Computed values

BiSbO3 in P2_1/c, #14
functional: r2SCAN+rVV10
max. Brillouin FOM (n⁷p²/ρv): 1079 10⁻⁹ m² s/kg
mean refractive index change per unit pressure: 34.03 10⁻³ per GPa
max. stress optical coefficient (SOC): 26.89 per TPa
maximum M_2 (longitudinal acoustic mode): 94.95 10⁻¹⁵ s³/kg

Sr8H8I5Br3 in P4mm, #99
functional: r2SCAN+rVV10
max. Brillouin FOM (n⁷p²/ρv): 373.9 10⁻⁹ m² s/kg
mean refractive index change per unit pressure: 29.59 10⁻³ per GPa
max. stress optical coefficient (SOC): 11.78 per TPa
maximum M_2 (longitudinal acoustic mode): 56.7 10⁻¹⁵ s³/kg

Ba2InO3Br in P4/nmm, #129
functional: r2SCAN+rVV10
max. Brillouin FOM (n⁷p²/ρv): 56.6 10⁻⁹ m² s/kg
mean refractive index change per unit pressure: 6.33 10⁻³ per GPa
max. stress optical coefficient (SOC): 7.3 per TPa
maximum M_2 (longitudinal acoustic mode): 12.49 10⁻¹⁵ s³/kg

Rb2Bi2S3F2 in C2/m, #12
functional: r2SCAN+rVV10
max. Brillouin FOM (n⁷p²/ρv): 1650.4 10⁻⁹ m² s/kg
mean refractive index change per unit pressure: 21.30 10⁻³ per GPa
max. stress optical coefficient (SOC): 61.4 per TPa
maximum M_2 (longitudinal acoustic mode): 47.94 10⁻¹⁵ s³/kg

Li4OsH6 in R-3c
functional: r2SCAN+rVV10
max. Brillouin FOM (n⁷p²/ρv): 382.9 10⁻⁹ m² s/kg
mean refractive index change per unit pressure: 27.22 10⁻³ per GPa
max. stress optical coefficient (SOC): 17.7 per TPa
maximum M_2 (longitudinal acoustic mode): 16.71 10⁻¹⁵ s³/kg